Calculated properties

Within r2SCAN with HSE06 band edges, a F atom occupying an O lattice site in SnTiO4 (#109) (8b position, fractional coordinates 0, 0.2, 0.24) (remark: further charges may be stable) is found to have a zero phonon line (hole capture at charge 0) of 3.11 eV, a relaxation energy (hole capture at charge 0) of 0.83 eV, a mean phonon energy (hole capture at charge 0) of 78 meV, a lower bound on the Huang Rhys factor (hole capture at charge 0) of 10.7, a classical barrier to nonradiative capture (hole capture at charge 0) of 1.56 eV and an emission peak if radiative (hole capture at charge 0) of 2.28 eV. Within r2SCAN, Ag3MgCa4 (#123) is found to have a nearest neighbours (Ca–Ag) of 3.20 Å and a nearest neighbours (Ca–Mg) of 3.30 Å. TiAmO3Cl (#12) was studied in r2SCAN shifted to the HSE06 gap, where its onset of direct absorption at 1 per μm equals 2.94 eV, its calculated onset above band gap equals 0.05 eV, its onset of direct absorption at 10 per μm equals 3.15 eV, its direct absorption at 589 nm equals 0.00 per μm and its efficiency of an ideal solar cell 0.5 μm thick by direct absorption equals 5.2 %. Ag3CeBr2Cl6 (#12) was studied in r2SCAN+rVV10, where its field gradient Vzz (Br) equals -31.3 ×10²¹ V/m², its field gradient's asymmetry (Br) equals 0.88, its quadrupole coupling size (Br) equals 233 MHz and its highest NQR line (Br) equals 131 MHz. A N atom occupying an O lattice site in indium gallium zinc oxide (InGaZnO4) (#10) (alloy in an ordered configuration) was studied in HSE06 (remark: N_O(+4) may not be converged), where its transition level above valence band (+4/0) equals 1.05 eV and its transition level below conduction band (+4/0) equals 1.94 eV. Within SOGGA, Ti2Zr2GeSi (#99) is found to have a lowest optical phonon at the zone centre (negative if imaginary) of 133.3 cm⁻¹. D019 GaMn3 was studied in r2SCAN, where its magnetisation equals 0.77 T and its spin polarisation at Fermi level equals -5 %. In the lab, GaMn3 (D0_19, P63/mmc) shows a saturation magnetisation of 0.0591 T (300 K, sputtered film on Ru (0001)). C10H10N2O4 (#14) was studied in r2SCAN+rVV10, where its electron density of states mass equals 3.8 m_e, its effective density of conduction states at 300 K equals 1.9e+20 per cm³, its distance to the next conduction band equals 0.00 eV, its hole mass equals 19 m_e, its hole density of states mass equals 16 m_e and its effective density of valence states at 300 K equals 1.6e+21 per cm³.